Computed values

Q: What does DD-r²SCANH with spin-orbit coupling give for Rb6BaSnNb6O21 [R3]?
A: The calculated E_gap is 4.50 eV.

Q: What does HSE give for a low-temperature Ru2Ge3(100) slab (outermost layer half a layer of Ge, subsurface Ge and 2 Ru, from the bulk band edges)?
A: The surface ionization potential (IP) is 4.59 eV.

Task: estimate the HSE result for the Cl(S) defect in monoclinic Dy2OS2 [P21/c, no. 14] (site 4e at 0.18 0.63 0.58) (remark: 4f levels left out).
Answer: transition level ε(0/1+) measured from the VBM 3.45 eV and transition level ε(0/1+) measured down from the CBM 0.09 eV

Q: What does GGA-PBEsol give for trigonal Ga3P2As [P3m1, no. 156] (+3% biaxial strain in the (0001) plane)?
A: The E_strain is 19.12 meV per atom and the average in-plane normal stress (+ tensile, − compressive) is 4.887 GPa.

Q: What does r²SCAN+rVV10 give for amorphous silicon zirconium oxynitride (Zr/(Si+Zr) = 0.22, N/(N+O) = 0.35) (remark: a learned potential made the glass)?
A: The ρ is 3.26 g/cc.

Task: estimate the r²SCAN result for the (O(i) + C(Al)) complex in corundum (Al2O3).
Answer: metastable transition level ε(0/1+) measured from the VBM 1.92 eV, metastable transition level ε(1-/0) measured from the VBM 2.27 eV, metastable transition level ε(2-/1-) measured from the VBM 5.11 eV, metastable transition level ε(3-/2-) measured from the VBM 4.14 eV and metastable transition level ε(4-/3-) measured from the VBM 6.73 eV

Q: What does r²SCAN+rVV10 give for monoclinic mercury zinc oxide Hg2ZnO3 [Cc, no. 9]?
A: The heat of formation is -0.80 eV atom⁻¹.

Task: estimate the MACE-MPA-0 (machine-learned potential) result for tetragonal manganese cobalt germanide Mn2CoGe [P4/mmm, no. 123] (+3% biaxial strain in the (001) plane).
Answer: E_strain 8.075 meV per atom and average in-plane normal stress (+ tensile, − compressive) 3.247 GPa